{"formula": "cubic Pd-Sn-Bi compound Pd4SnBi", "sg": "F-43m", "xc": "PBEsol+DMFT", "highest long-lived on-site d-electron moment in the paramagnetic (PM) phase [μ_B]": 0.062, "highest instantaneous on-site magnetic moment of the d electrons [μ_B]": 0.679, "quasiparticle mass enhancement 1/Z": 1.078}
{"formula": "Fe4PtPd2Ni3", "sg": "P4mm", "xc": "PBEsol+DMFT", "highest long-lived on-site d-electron moment in the paramagnetic (PM) phase [μ_B]": 2.680, "highest instantaneous on-site magnetic moment of the d electrons [μ_B]": 2.869}
{"formula": "monoclinic VSn2TaTe7Se", "sg": "Pm", "case": "at 2 GPa", "xc": "PBEsol+DMFT", "highest long-lived on-site d-electron moment in the paramagnetic (PM) phase [μ_B]": 0.970, "highest instantaneous on-site magnetic moment of the d electrons [μ_B]": 2.118, "quasiparticle mass enhancement 1/Z": 1.342}
{"formula": "tetragonal Nb-Sn compound Nb2Sn", "sg": "I4/mmm", "xc": "PBEsol+DMFT", "highest long-lived on-site d-electron moment in the paramagnetic (PM) phase [μ_B]": 0.051, "highest instantaneous on-site magnetic moment of the d electrons [μ_B]": 1.745, "quasiparticle mass enhancement 1/Z": 1.112}
{"formula": "L12 Ni3Fe", "case": "In replacing Ni (In(Ni)), 1 in 24", "xc": "PBEsol+DMFT", "highest long-lived on-site d-electron moment in the paramagnetic (PM) phase [μ_B]": 2.566, "highest instantaneous on-site magnetic moment of the d electrons [μ_B]": 2.771}
{"formula": "cubic Mo-Pt-Pd-Cu compound MoPtPdCu", "sg": "F-43m", "case": "on the lattice of CoPtPdCu", "xc": "PBEsol+DMFT", "highest long-lived on-site d-electron moment in the paramagnetic (PM) phase [μ_B]": 0.343, "highest instantaneous on-site magnetic moment of the d electrons [μ_B]": 1.825, "quasiparticle mass enhancement 1/Z": 1.174}
{"formula": "tetragonal ScCoBN", "sg": "P4/nmm", "xc": "PBEsol+DMFT", "highest long-lived on-site d-electron moment in the paramagnetic (PM) phase [μ_B]": 0.134, "highest instantaneous on-site magnetic moment of the d electrons [μ_B]": 1.411, "quasiparticle mass enhancement 1/Z": 1.322}
{"formula": "orthorhombic Co-Ag-Ni-Cu compound CoAg2Ni6Cu6", "sg": "Fmm2", "case": "at 6 GPa", "xc": "PBEsol+DMFT", "highest long-lived on-site d-electron moment in the paramagnetic (PM) phase [μ_B]": 1.488, "highest instantaneous on-site magnetic moment of the d electrons [μ_B]": 1.787, "quasiparticle mass enhancement 1/Z": 3.502}
{"formula": "orthorhombic Hf3TiC2N2", "sg": "Cmmm", "xc": "PBEsol+DMFT", "highest long-lived on-site d-electron moment in the paramagnetic (PM) phase [μ_B]": 0.118, "highest instantaneous on-site magnetic moment of the d electrons [μ_B]": 1.486, "quasiparticle mass enhancement 1/Z": 1.104}
{"formula": "gamma-nickel(II) orthosilicate", "case": "Fe replacing Ni (Fe(Ni)), 1 in 8", "xc": "PBEsol+DMFT", "highest long-lived on-site d-electron moment in the paramagnetic (PM) phase [μ_B]": 3.825, "highest instantaneous on-site magnetic moment of the d electrons [μ_B]": 3.847}
{"formula": "tetragonal Ta-Co-Al compound TaCo2Al5", "sg": "I4/mmm", "case": "at 6 GPa", "xc": "PBEsol+DMFT", "highest long-lived on-site d-electron moment in the paramagnetic (PM) phase [μ_B]": 0.095, "highest instantaneous on-site magnetic moment of the d electrons [μ_B]": 1.289, "quasiparticle mass enhancement 1/Z": 1.269}
{"formula": "rock-salt TiN", "sg": "Fm-3m", "case": "-2% biaxial strain in the (111) plane", "xc": "PBEsol+DMFT", "highest long-lived on-site d-electron moment in the paramagnetic (PM) phase [μ_B]": 0.054, "highest instantaneous on-site magnetic moment of the d electrons [μ_B]": 1.427, "quasiparticle mass enhancement 1/Z": 1.179}
{"formula": "V-Ga compound V2Ga", "case": "(110)-oriented film, about 11 Å thick, with Sn for the outermost Ga", "xc": "PBEsol+DMFT", "highest long-lived on-site d-electron moment in the paramagnetic (PM) phase [μ_B]": 0.789, "highest instantaneous on-site magnetic moment of the d electrons [μ_B]": 2.072, "quasiparticle mass enhancement 1/Z": 1.663}
{"formula": "cubic Hf-Ru-Al compound HfRuAl2", "sg": "F-43m", "xc": "PBEsol+DMFT", "highest long-lived on-site d-electron moment in the paramagnetic (PM) phase [μ_B]": 0.046, "highest instantaneous on-site magnetic moment of the d electrons [μ_B]": 1.467}
{"formula": "trigonal Fe-Co-Ga compound Fe2Co3Ga", "sg": "P-3m1", "xc": "PBEsol+DMFT", "highest long-lived on-site d-electron moment in the paramagnetic (PM) phase [μ_B]": 2.512, "highest instantaneous on-site magnetic moment of the d electrons [μ_B]": 2.732}
{"formula": "rhombohedral Ba-Rh-In compound BaRh2In", "sg": "R-3m", "xc": "PBEsol+DMFT", "highest long-lived on-site d-electron moment in the paramagnetic (PM) phase [μ_B]": 0.109, "highest instantaneous on-site magnetic moment of the d electrons [μ_B]": 1.134, "quasiparticle mass enhancement 1/Z": 1.208}
{"formula": "trigonal lithium ruthenium fluoride (LiRuF6)", "sg": "P312", "xc": "PBEsol+DMFT", "highest long-lived on-site d-electron moment in the paramagnetic (PM) phase [μ_B]": 2.603, "highest instantaneous on-site magnetic moment of the d electrons [μ_B]": 2.833}
{"formula": "cubic Pt-Ni compound Pt7Ni", "sg": "Fm-3m", "case": "-1% biaxial strain in the (001) plane", "xc": "PBEsol+DMFT", "highest long-lived on-site d-electron moment in the paramagnetic (PM) phase [μ_B]": 0.790, "highest instantaneous on-site magnetic moment of the d electrons [μ_B]": 1.054}
{"formula": "orthorhombic zirconium nickel germanide (ZrNiGe)", "sg": "Pnma", "case": "+2% uniaxial strain along [010]", "xc": "PBEsol+DMFT", "highest long-lived on-site d-electron moment in the paramagnetic (PM) phase [μ_B]": 0.052, "highest instantaneous on-site magnetic moment of the d electrons [μ_B]": 1.014, "quasiparticle mass enhancement 1/Z": 1.183}
{"formula": "orthorhombic Pt-Ni compound PtNi", "sg": "Pmmn", "case": "+1% uniaxial strain along [001]", "xc": "PBEsol+DMFT", "highest long-lived on-site d-electron moment in the paramagnetic (PM) phase [μ_B]": 0.347, "highest instantaneous on-site magnetic moment of the d electrons [μ_B]": 1.061, "quasiparticle mass enhancement 1/Z": 1.725}
{"formula": "trigonal molybdenum hafnium carbide (MoHf2C3)", "sg": "P3m1", "xc": "PBEsol+DMFT", "highest long-lived on-site d-electron moment in the paramagnetic (PM) phase [μ_B]": 0.239, "highest instantaneous on-site magnetic moment of the d electrons [μ_B]": 1.732, "quasiparticle mass enhancement 1/Z": 1.084}
{"formula": "monoclinic chromium tantalum niobium carbide (Cr2TaNbC4)", "sg": "P2/m", "xc": "PBEsol+DMFT", "highest long-lived on-site d-electron moment in the paramagnetic (PM) phase [μ_B]": 1.384, "highest instantaneous on-site magnetic moment of the d electrons [μ_B]": 2.289, "quasiparticle mass enhancement 1/Z": 3.001}
{"formula": "rhombohedral La-Co-Ga compound La2Co2Ga", "sg": "R-3m", "xc": "PBEsol+DMFT", "highest long-lived on-site d-electron moment in the paramagnetic (PM) phase [μ_B]": 0.200, "highest instantaneous on-site magnetic moment of the d electrons [μ_B]": 1.423, "quasiparticle mass enhancement 1/Z": 1.214}
{"formula": "double perovskite Ba2FeMoO6", "sg": "Fm-3m", "xc": "PBEsol+DMFT", "highest long-lived on-site d-electron moment in the paramagnetic (PM) phase [μ_B]": 4.744, "highest instantaneous on-site magnetic moment of the d electrons [μ_B]": 4.769}